{"compound": "Tl2ScGaCl6", "space_group": "R-3", "method": "r2SCAN+rVV10 shifted to the HSE06 gap", "onset of direct absorption at 1 per μm [eV]": 3.83, "theoretical onset above band gap [eV]": 0.26, "onset of direct absorption at 10 per μm [eV]": 3.94, "direct absorption at 589 nm [per μm]": 0.00, "efficiency of an ideal solar cell 0.5 μm thick by direct absorption [%]": 0.3}
{"compound": "CoPtGeSi", "space_group": "P4mm", "method": "PBEsol", "formation energy [eV/atom]": -0.37}